DFT results

With r2SCAN+rVV10 and r2SCAN, we obtain for monoclinic Mg3Se2S (Cc, no. 9) a largest longitudinal e of 0.32 C/m², a largest longitudinal d of 5.8 pC/N, a largest shear d of 10.0 pC/N, a size of hydrostatic d of 0.0 pC/N, a largest longitudinal g of 95.6 mV m/N and a largest thickness coupling k2 of 1.9 %.
With r2SCAN+rVV10 and r2SCAN, we obtain for rhombohedral HgAsP (R3m, no. 160) a largest longitudinal e of 0.10 C/m², a largest longitudinal d of 2.9 pC/N, a largest shear d of 3.7 pC/N, a size of hydrostatic d of 2.0 pC/N, a largest longitudinal g of 30.5 mV m/N and a largest thickness coupling k2 of 0.2 %.
Calculations on hexagonal NaGaSiO4 (P63, no. 173) with DFT-r2SCAN yield a largest longitudinal e of 0.22 C/m², a largest longitudinal d of 2.8 pC/N, a largest shear d of 6.3 pC/N, a size of hydrostatic d of 1.7 pC/N, a largest longitudinal g of 46.5 mV m/N and a largest thickness coupling k2 of 0.8 %.
With r2SCAN+U and HSE06, we obtain for monoclinic Bi4FeAl7O18 (P2, no. 3) a largest longitudinal e of 0.07 C/m², a largest longitudinal d of 0.4 pC/N, a largest shear d of 0.8 pC/N, a size of hydrostatic d of 0.4 pC/N, a largest longitudinal g of 3.5 mV m/N and a largest thickness coupling k2 of 0.0 %.